{"compound": "KCuF4 (potassium copper fluoride)", "space_group": "P4/mbm", "method": "DFT (r2SCAN)", "volume of the unit cell [Å³]": 164.8, "number of atoms in the cell": 12}
{"compound": "YZnPS", "space_group": "R-3m", "method": "rVV10", "volume of the unit cell (hexagonal axes) [Å³]": 534.5, "number of formula units Z": 6}
{"compound": "Sr4PN3", "space_group": "Cm", "method": "PET-OMAD-S (machine-learned potential)", "volume of the unit cell [Å³]": 380.9, "number of formula units Z": 2}
{"compound": "HfFe4P12 (hafnium iron phosphide)", "space_group": "Im-3", "method": "DFT (r2SCAN)", "volume of the unit cell [Å³]": 458.7, "number of formula units Z": 2}
{"compound": "Cl3F", "space_group": "Cmc2_1", "method": "PBEsol+D3(BJ)", "volume of the unit cell (Z = 4) [Å³]": 351.7}
{"compound": "ceria (CeO2)", "method": "revPBE+D3", "volume of the unit cell [Å³]": 160.4, "number of atoms in the cell": 12}
{"compound": "BaYCuSe3", "space_group": "Cmcm", "method": "PET-OMat-S (machine-learned potential)", "volume of the unit cell [Å³]": 630.4, "number of formula units Z": 4}
{"compound": "SrSn2Se3 (strontium tin selenide)", "space_group": "Immm", "method": "optB86b-vdW", "volume of the unit cell [Å³]": 341.6, "number of formula units Z": 2, "volume per atom [Å³]": 28.47}
{"compound": "Li2SO4·H2O", "space_group": "P21", "method": "BLYP", "volume of the unit cell (Z = 2) [Å³]": 221.0}
{"compound": "intermetallic Fe6CoGa", "space_group": "P4/mmm", "method": "DFT (r2SCAN)", "volume of the unit cell [Å³]": 95.04, "number of atoms in the cell": 8, "volume per atom [Å³]": 11.88}
{"compound": "selenium", "space_group": "P3_121", "method": "PBEsol+D3", "volume of the unit cell (3 atoms) [Å³]": 72.28}
{"compound": "pyrite-type zinc diselenide", "space_group": "Pa-3", "method": "r2SCAN+rVV10", "volume of the unit cell [Å³]": 246.8, "number of atoms in the cell": 12}
{"compound": "CaPd2P2 (calcium palladium phosphide)", "space_group": "P4/mmm", "method": "LAK", "volume of the unit cell (5 atoms) [Å³]": 87.89}
{"compound": "2H-tungsten diselenide", "method": "BEEF-vdW", "volume of the unit cell (6 atoms) [Å³]": 135.2}
{"compound": "intermetallic VGa", "space_group": "Cmmm", "method": "DFT-PBEsol", "remark": "doubtful: it relaxed to a cell whose proportions differ from the given one's by over 8%", "volume of the unit cell (Z = 2) [Å³]": 54.00}
{"compound": "intermetallic CaScNi2Al4", "space_group": "Amm2", "method": "DFT (r2SCAN)", "volume of the unit cell (Z = 2) [Å³]": 271.0}
{"compound": "Zr2P2O", "space_group": "C2/m", "method": "AM05", "volume of the unit cell [Å³]": 361.7, "number of atoms in the cell": 20}
{"compound": "TlSn2Br5 (thallium tin bromide)", "space_group": "I4/mcm", "method": "r2SCAN+rVV10", "volume of the unit cell (32 atoms) [Å³]": 979.5, "volume per atom [Å³]": 30.61}
{"compound": "La4HfTi3O14", "space_group": "R-3m", "method": "PET-MAD-S 1.6+D3(BJ) (machine-learned potential)", "volume of the unit cell (hexagonal axes) [Å³]": 862.7, "number of atoms in the cell": 66, "volume per atom [Å³]": 13.07}
{"compound": "MgNb2N4 (magnesium niobium nitride)", "space_group": "P3", "method": "DFT (r2SCAN)", "volume of the unit cell (70 atoms) [Å³]": 969.5}
{"compound": "Y2Si (yttrium silicide)", "space_group": "R-3m", "method": "DFT (r2SCAN)", "volume of the unit cell (hexagonal axes, 9 atoms) [Å³]": 271.7}
{"compound": "Sb2TeS2", "space_group": "Pnma", "method": "r2SCAN+rVV10", "volume of the unit cell (Z = 4) [Å³]": 552.2}
{"compound": "ZrNiSi2 (zirconium nickel silicide)", "space_group": "P4/mmm", "method": "revPBE", "volume of the unit cell [Å³]": 59.22, "number of atoms in the cell": 4}
{"compound": "Hf2N2Se", "space_group": "P6_3/mmc", "method": "SCAN", "volume of the unit cell (Z = 2) [Å³]": 146.5}
{"compound": "NaCrTiO4 (sodium chromium titanium oxide)", "space_group": "P2/m", "method": "DFT (r2SCAN)", "volume of the unit cell [Å³]": 82.95, "number of formula units Z": 1, "volume per atom [Å³]": 11.85}
{"compound": "intermetallic ScHfNi4Al2", "space_group": "P-6m2", "method": "TM", "volume of the unit cell [Å³]": 112.9, "number of formula units Z": 1}
{"compound": "VFeGaC", "space_group": "P63mc", "method": "MACE-MPA-0 (machine-learned potential)", "volume of the unit cell (Z = 2) [Å³]": 90.78}
{"compound": "InAlP2 (indium aluminum phosphide)", "space_group": "P-4m2", "method": "r2SCAN+rVV10", "volume of the unit cell [Å³]": 182.6, "number of formula units Z": 2}
{"compound": "Na2TiTeO6", "space_group": "R3", "method": "r2SCAN+D3(BJ)-ATM", "volume of the unit cell (hexagonal axes) [Å³]": 366.3, "number of formula units Z": 3}
{"compound": "zirconium tin carbide MAX phase", "method": "r2SCAN+rVV10", "volume of the unit cell (8 atoms) [Å³]": 143.4}
{"compound": "intermetallic CoNiAgAl3", "space_group": "I4/mmm", "method": "DFT (r2SCAN)", "volume of the unit cell (Z = 4) [Å³]": 313.0}
{"compound": "BeAl2O4", "space_group": "P21/m", "method": "DFT (r2SCAN)", "volume of the unit cell (14 atoms) [Å³]": 144.1, "volume per atom [Å³]": 10.29}